First-principles data

- Ba2LaZn2TaO8 in P4/mmm: r²SCAN shifted to the HSE06 gap refractive index at 589 nm (across c) 2.12, refractive index at 589 nm (along c) 2.15
- SrRu(PO4)2 in C2/m: r²SCAN shifted to the HSE06 gap refractive index at 589 nm (along c) 1.92, refractive index at 589 nm (along b) 2.00, refractive index at 589 nm (perpendicular to the bc plane) 2.03
- Ba2PrWO6 in C2/m: r²SCAN+U shifted to the HSE06 gap refractive index at 589 nm (at 25° from a) 2.24, refractive index at 589 nm (at 43° from b) 2.36, refractive index at 589 nm (at 44° from c) 2.39
- ordered K0.5Li0.5HgF4 in P-1: r²SCAN shifted to the HSE06 gap refractive index at 589 nm (at 50° from c) 1.50, refractive index at 589 nm (at 47° from c) 2.21, refractive index at 589 nm (at 37° from a) 2.60